{"compound": "AlInSe₂", "space_group": "P1̄", "method": "r2SCAN+rVV10", "mean atoms-in-molecules (AIM) charge on In [e]": 0.62, "mean atoms-in-molecules (AIM) charge on Al [e]": 2.22, "mean atoms-in-molecules (AIM) charge on Se [e]": -1.42}
{"compound": "amorphous copper-zirconium (75 at.% Cu and 25 at.% Zr)", "method": "r²SCAN", "remark": "a learned potential made the glass; some cells are partly ordered", "Kubo-Greenwood resistivity at 300 K [micro-ohm cm]": 163}
{"compound": "AlCuFeO₄", "space_group": "P4₁22", "method": "r2SCAN+U", "Cu phonon band center [cm^-1]": 158, "Fe phonon band center [cm^-1]": 250, "Al phonon band center [cm^-1]": 406, "O phonon band center [cm^-1]": 460}
{"compound": "rhombohedral BaTiO3", "space_group": "R3m", "measured": "BaTiO3 (tetragonal, P4mm): band gap 3.3 eV", "method": "GW (G₀W₀@r2SCAN)", "calculated band gap [eV]": 4.25}
{"compound": "InGeS3", "space_group": "P-31m", "system": "P on S's site, in the growth that favours it most", "method": "r2SCAN+rVV10 with HSE06 band edges", "formation energy in the +1 charge state with the Fermi level at the valence band maximum [eV]": 1.04, "formation energy in the 0 charge state with the Fermi level at the valence band maximum [eV]": 1.61, "formation energy in the -1 charge state with the Fermi level at the valence band maximum [eV]": 2.44}
{"compound": "anatase titania", "system": "Ti vacancy (V_Ti)", "method": "r2SCAN with HSE06 band edges", "remark": "further charges may be stable", "ε(+4/+3) − E_v [eV]": 0.41, "E_c − ε(+4/+3) [eV]": 3.23, "ε(+3/0) − E_v [eV]": 1.02, "E_c − ε(+3/0) [eV]": 2.62, "ε(0/-4) − E_v [eV]": 1.65, "E_c − ε(0/-4) [eV]": 1.99}
{"compound": "3C-silicon carbide", "system": "complex of P on the Si site and B on the Si site (P_Si–B_Si)", "method": "HSE06", "remark": "shallow levels aren't counted", "only stable charge state [e]": 0}
{"compound": "Hf₂Zn₃Zr", "space_group": "P4/mmm", "method": "r²SCAN", "formation enthalpy [eV per atom]": -0.27}
{"compound": "Co₃RhTi₄", "space_group": "R3̄m", "method": "r²SCAN", "imaginary part of the interband dielectric function at 3 eV": 26, "imaginary part of the interband dielectric function at 5 eV": 12}
{"compound": "Al₂Zn", "space_group": "P3̄m1", "method": "r²SCAN", "relative width of the superconducting gap distribution on the Fermi surface in r2SCAN, with any spin-orbit coupling correction [%]": 28, "clean-limit London penetration depth (r2SCAN, with any spin-orbit correction) [nm]": 21, "coherence length ξ of the defect-free superconductor from r2SCAN, with any correction for spin-orbit interaction [nm]": 1465, "λ_ep⟨(ħω)²⟩ in r²SCAN, including any correction for spin–orbit coupling [meV²]": 308, "logarithmic average phonon frequency ω_log in r2SCAN, including any spin-orbit correction [meV]": 20.0}
{"compound": "Mg₂P₄SiSn", "space_group": "I4̄", "method": "GW (G₀W₀@r2SCAN)", "calculated band gap [eV]": 2.57}
{"compound": "BN (0001) (P6₃/mmc)/AlN (101̄0) (P6₃mc)", "method": "r2SCAN+rVV10 with HSE06 band edges", "VBM of BN relative to AlN [eV]": 0.447, "CBM of BN relative to AlN [eV]": 0.319}